First-principles data

- BaCa2MgAg4 (#166): r2SCAN (remark: metallic, and in good metals electrons carry most of the heat) K/G 3.79, longitudinal acoustic velocity 2.69 km s⁻¹, speed of sound (transverse waves) 1.19 km s⁻¹, mean sound velocity v_m 1.34 km s⁻¹, T_Debye 132 K, minimal lattice thermal conductivity (k_min) 0.31 W/(m·K)
- TaPt7 (#12): r2SCAN (remark: metallic, and in good metals electrons carry most of the heat) K/G 2.94, longitudinal acoustic velocity 4.38 km s⁻¹, speed of sound (transverse waves) 2.12 km s⁻¹, mean sound velocity v_m 2.38 km s⁻¹, T_Debye 285 K, minimal lattice thermal conductivity (k_min) 0.77 W/(m·K)
- Ba3Zr2S6 (R-3c): r2SCAN+rVV10 (remark: metallic, and in good metals electrons carry most of the heat) K/G 1.75, longitudinal acoustic velocity 4.78 km s⁻¹, speed of sound (transverse waves) 2.72 km s⁻¹, mean sound velocity v_m 3.03 km s⁻¹, T_Debye 306 K, minimal lattice thermal conductivity (k_min) 0.66 W/(m·K)
- PtAsO4 (#109): r2SCAN (remark: metallic, and in good metals electrons carry most of the heat) K/G 2.96, longitudinal acoustic velocity 5.86 km s⁻¹, speed of sound (transverse waves) 2.83 km s⁻¹, mean sound velocity v_m 3.18 km s⁻¹, T_Debye 428 K, minimal lattice thermal conductivity (k_min) 1.3 W/(m·K)